First-principles data

Calculations on orthorhombic InLaBa2Se3S2 in Cmc21, no. 36 with DFT (PBE) yield a magnetization M of 0.0 μ_B/atom.
With r2SCAN+U, we obtain for cubic CrLiNa2F6 in Fm-3m, no. 225 a magnetization M of 0.0 μ_B/atom.
Calculations on orthorhombic RhMgCaH5 in Imm2, no. 44 with r2SCAN meta-GGA yield a magnetization M of 0.0 μ_B/atom.
With r2SCAN+rVV10, we obtain for trigonal GaLaBr in P-3m1, no. 164 a magnetization M of 0.0 μ_B/atom.